Computed values

| Crystal | Space group | Functional | Remark | Mean electronic relative permittivity | Long-wavelength refractive index (mean over directions) |
|---|---|---|---|---|---|
| LiCuInAlSe$_{4}$ | I$\bar{4}$, no. 82 | PBEsol | doubtful | 7.595 | 2.756 |